DFT results

crystal; space group; case; theory; remark; result; expt.
CaMg3Bi3; R-3; -; r2SCAN+rVV10; -; N(E_F) 0.49 per eV per atom; -
CAl4I6O; R3m; -; mBEEF; -; calculated VBM–CBM gap 2.0 eV; -
CaAgTi(PO4)3; R3c; -; DFT (r2SCAN); -; "average net Bader charge per Ag atom 1.44 e; average net Bader charge per Ca atom 1.70 e; average net Bader charge per Ti atom 2.45 e; average net Bader charge per P atom 3.88 e; average net Bader charge per O atom -1.44 e"; -
Ba3MgAg; Cmcm; -; DFT (r2SCAN); -; "distance to the convex hull 62 meV/atom; cohesive energy E_c 2.21 eV atom⁻¹; volumetric mass density 4.15 g/cm³"; -
CrAlF6; P-31c; neutral Cr vacancy, 48-atom cell, from the pure elements; optB88-vdW; doubtful: it includes the strain energy of another functional's geometry; E_f 11.1 eV; -
CuMg2O3; C2/m; -; DFT (r2SCAN); -; "Cu a-axis RMS displacement at 298 K 0.061 Å; RMS atomic displacement (Cu, b axis, 298 K) 0.061 Å; √⟨u_c²⟩ of Cu at 298 K 0.074 Å; Mg a-axis RMS displacement at 298 K 0.067 Å; RMS atomic displacement (Mg, b axis, 298 K) 0.063 Å; √⟨u_c²⟩ of Mg at 298 K 0.071 Å"; -
ZrNiSn half-Heusler; -; -; DFT (r2SCAN); signs depend on the cell's orientation; r41^el 1.99 pm/V; -
Mg2Ag7; Cmcm; -; DFT (r2SCAN); -; "L* 96; CIELAB a* (+ red, − green) -2; CIELAB b* 5; C* (CIELAB color) 6"; -
Ba2Sn3S8; C2/m; -; r2SCAN+rVV10; -; effective mass of electrons 0.37 m_e; -
Sn2TaMoO6; Fm-3m; -; r2SCAN+U with the gap of HSE06, with independent particles; -; "thin-film extinction coefficient (k) at λ = 365 nm 0.84; film n at 365 nm 3.10"; -
BaCuSn3; I4mm; biaxially strained by -0.5% in the (100) plane; DFT (r2SCAN); -; "mean density of states in a window of roughly ±0.2 eV centred on E_F 0.243 states/eV per atom; energy relative to the unstrained structure 0.334 meV/atom; ⟨σ_∥⟩ (tension positive) -0.363 GPa"; -
Mg3MoN4; C2/m; -; DFT (r2SCAN); -; bulk modulus 113 GPa; -
AgCu2NbSe4; P-42m; -; r2SCAN+rVV10; -; "upper limit of the phonon spectrum 313 cm^-1; highest LO phonon frequency at Γ 313 cm^-1; centroid of the phonon DOS 156 cm^-1; Θ_D from the first moment of the phonon DOS 299 K; largest phonon band gap 55 cm^-1; energy of zero-point lattice vibrations 28.9 meV/atom"; -
Cu2At3; Imm2; -; r2SCAN+rVV10; -; "spectral width of the indefinite-permittivity range 0.00 eV; mean interband ε″ (800–2500 nm) 4.7"; -
SnTe2; R-3m; -; r2SCAN+rVV10; -; "V_zz(Sn) 1.49 ×10²¹ V/m²; EFG asymmetry (Sn) 0.00"; -
Zr2FeIn; P4/mmm; -; DFT (PBEsol); -; magnetic moment per atom 0.2 Bohr magnetons per atom; -
NiO; Fm-3m; -; spin-polarised G₀W₀@HSE06 (with r2SCAN+U's spin-orbit coupling added); -; "conduction band edge spin splitting (HSE06+G0W0 with SOC) 0.00 eV; HSE06+G0W0 band gap with spin-orbit coupling 5.00 eV; separation between the CBM and the lowest empty d state in spin-orbit-corrected one-shot GW starting from HSE06 0.54 eV"; -
Hf4Hg3TlN2; P-3m1; -; DFT (r2SCAN); -; ΔE_f -0.8 eV atom⁻¹; -
Ti2Ta2Pt; I4/mmm; -; DFT (r2SCAN); -; "interband imaginary permittivity ε″ at 0.5 eV 86; interband imaginary permittivity ε″ at 0.75 eV 56; interband imaginary permittivity ε″ at 1 eV 54; interband imaginary permittivity ε″ at 1.25 eV 44; interband imaginary permittivity ε″ at 1.5 eV 34; interband imaginary permittivity ε″ at 2 eV 22"; -
MgTiO3(01-12) covered by GaF3(01-12); -; -; r2SCAN+rVV10; -; "work of separation (WoS) 1.59 J/m^2; shortest distance across the interface 1.89 Å; interface dipole (ID) 2.76 eV"; -
B2Al4N3As3; P3m1; -; DFT (PBEsol); -; ΔE_f -0.4 eV atom⁻¹; -
anti-CdCl2-type Y2C(0001); -; outermost layer Y, subsurface C; r2SCAN+rVV10; -; outward displacement of the outermost Y atoms relative to the slab centre -0.09 Å; -
brownmillerite Sr2ScGaO5; -; Sr monovacancy; r2SCAN with HSE06 band edges; further charges may be stable; spectral width of the emission at T = 300 K (e⁻ capture, initial q = -1) 0.69 eV; -
Hf2Au3Cu; -; (110)-oriented slab, around 7 angstroms thick, outermost gold swapped out for mercury; BEEF-vdW; -; work function 4.5 eV; -
Cu2NiInS4; I-42m; -; DFT (r2SCAN); -; volumetric mass density 4.68 g/cm³; -
NaCrSeS; R3m; temperature: 600 K; DFT (r2SCAN); -; "a-axis phonon thermal conductivity κ_ph 4.0 W/(m·K); κ_ph ∥ b 4.0 W/(m·K); κ_L along c 1.2 W/(m·K)"; -
Y3PdAg2In3; P-62m; -; DFT (r2SCAN); -; "unscreened intraband plasma energy 3.73 eV; minimum Drude plasma frequency over polarization directions 2.76 eV; energy of the lowest-lying plasmon 12.46 eV; α_s (opaque sample) 45 %; visible light transmission (VLT) through a 10 nm film 27 %; spectral width of the indefinite-permittivity range 0.00 eV"; -
NaBe4SbO7; P63mc; -; hybrid DFT (HSE06); -; "high-frequency dielectric constant 3.07; refractive index (RI) 1.75; n_max − n_min 0.003; normal-incidence reflectivity from ε_∞ 0.075; electronic polarisability 11.0 Å³ per formula unit"; refractive index 1.772 (swedenborgite, single crystal, at 589 nm, in the basal plane)
cristobalite-type BAsO4; -; -; DFT (r2SCAN); -; ΔE_f -1.8 eV atom⁻¹; -
C2/m CuAl(10-1) on Cmc21 Cs2S3(110); -; -; r2SCAN+rVV10; this method failed a lab check: work of separation; work of separation (WoS) 0.85 J/m^2; -
HfW2AlC2; P63/mmc; -; DFT (r2SCAN); -; volume 13 Å3/atom; -
CdZnSeS; P3m1; electrons; HSE06 with spin–orbit coupling; -; "maximum PF/τ at 300 K 1.6 ×10¹⁰ W/(m K² s); maximum PF/τ at 600 K 4.4 ×10¹⁰ W/(m K² s); maximum PF/τ at 900 K 7.9 ×10¹⁰ W/(m K² s)"; -